Formula  Symmetry  System  Method  Remark  Result  experimental value
trigonal ScSiSe3  No. 162  on the lattice of ScSiTe3  rVV10  -  elastic constant C11 55.39 GPa; elastic constant C12 7.30 GPa; elastic constant C13 -4.08 GPa; elastic constant C33 -0.84 GPa; elastic constant C44 3.32 GPa  -
tetragonal La2AuGa7  No. 115  -  r2SCAN meta-GGA  -  states at the Fermi level 0.17 per eV per atom  -
C54 TiSi2  Fddd  (111) surface  r2SCAN meta-GGA  -  work function 4.52 eV  TiSi2 (Fddd): work function = 4 eV
chalcopyrite copper indium disulfide  -  -  r2SCAN + spin-orbit coupling  The undoped crystal's own electrons and holes change the coefficient by 10 μV/K or more up to 10¹⁹ per cm³ at 600 K and up to 10²⁰ at 900 K, and the second set's often at heavier doping and lower temperature too. Those values, of which some even have their sign reversed, hang on the gap, and on giving electrons and holes the same relaxation time. r2SCAN usually makes a gap too narrow. HSE06 gives these bands a gap of 1.19 eV  undoped conductivity over relaxation time (300 K) 0.0025 ×10¹⁸ per Ω m s; undoped conductivity over relaxation time (600 K) 0.19 ×10¹⁸ per Ω m s; undoped conductivity over relaxation time (900 K) 0.95 ×10¹⁸ per Ω m s  -
rhombohedral SrSn2P2  No. 166  -  r2SCAN+rVV10  -  states at the Fermi level per eV per atom of its element (Sr 4d) 0.022; states at the Fermi level per eV per atom of its element (Sn 5s) 0.011; states at the Fermi level per eV per atom of its element (Sn 5p) 0.015; states at the Fermi level per eV per atom of its element (P 3p) 0.019  -
a-(SiO2)0.592(B2O3)0.183(TiO2)0.225  -  -  r2SCAN+rVV10  a learned potential made the glass; this method failed its lab check; its conductivities tend to be low  Allen-Feldman thermal conductivity at 300 K 0.734 W/(m K); thermal diffusivity at 300 K 0.415 mm²/s  -
tetragonal LaNbSi  No. 129  no spin  r2SCAN meta-GGA  -  bulk modulus 66 GPa  -
perovskite YRuO3  -  -  r2SCAN meta-GGA  -  bulk over shear modulus 2.62; longitudinal sound speed 6.68 km/s; transverse sound speed 3.36 km/s; mean sound speed 3.77 km/s; Debye temperature 498 K; minimum lattice thermal conductivity 1.5 W/(m K)  -